Task: estimate the HSE06 hybrid DFT result for tetragonal KZnI in P4/nmm.
Answer: unit cell volume (6 atoms) 319.9 Å³

Task: estimate the AM05 result for NbB4 in Immm.
Answer: unit cell volume 89.20 Å³ and number of formula units Z 2

Task: estimate the SevenNet-l3i5 (machine-learned potential) result for orthorhombic SnC₂O₆ in C222.
Answer: unit cell volume 226.3 Å³ and number of atoms in the cell 18

Task: estimate the r2SCAN+D3(BJ) result for orthorhombic silver(I) nitrite in Imm2.
Answer: unit cell volume 103.4 Å³ and number of atoms in the cell 8

Q: What does r2SCAN+U give for V2O3 in C2/c?
A: The unit cell volume (Z = 4) is 202.8 Å³ and the volume per atom is 10.14 Å³.

Q: What does PET-MAD-S 1.6 (machine-learned potential) give for cubic caesium astatide in Pm3̄m?
A: The unit cell volume is 111.0 Å³, the number of atoms in the cell is 2 and the volume per atom is 55.51 Å³.

Task: estimate the GAM result for Na4HgP2 in R-3m.
Answer: unit cell volume (hexagonal axes, Z = 3) 572.8 Å³ and volume per atom 27.28 Å³

Task: estimate the GGA-PBEsol result for Cd3SnSSe3 in Cm.
Answer: unit cell volume (16 atoms) 361.6 Å³

Q: What does PBE+U give for monoclinic Ba₂MnZn₂F₁₀ in C2/m?
A: The unit cell volume (Z = 4) is 880.8 Å³ and the volume per atom is 14.68 Å³.

Q: What does r2SCAN+D3(BJ)-ATM give for Na3HgF6 in R3?
A: The unit cell volume (hexagonal axes) is 422.8 Å³ and the number of atoms in the cell is 30.

Q: What does DFT-LDA give for hexagonal HgZnS₂ in P6₃mc?
A: The unit cell volume is 175.6 Å³ and the number of formula units Z is 2.

Q: What does r2SCAN+rVV10 give for Mg2CoZnCu2 in C2/m?
A: The unit cell volume (12 atoms) is 166.5 Å³.